Calculated properties

At the r2SCAN+rVV10 level, monoclinic C₁₃H₁₅CuN₃O₅ in Pc, No. 7 shows an electrons per atom (filled shells, N 2p) of 3.4, a band centre from the valence band top (filled shells, N 2p) of -4.98 eV, an electrons per atom (filled shells, H 1s) of 0.6, a band centre from the valence band top (filled shells, H 1s) of -6.05 eV, an electrons per atom (filled shells, Cu 3d) of 9.3 and a band centre from the valence band top (filled shells, Cu 3d) of -2.08 eV.
According to r2SCAN, orthorhombic CaSbO₂I in Cmcm, No. 63 has an electrons per atom (filled shells, I 5p) of 5.6 and a band centre from the valence band top (filled shells, I 5p) of -1.80 eV.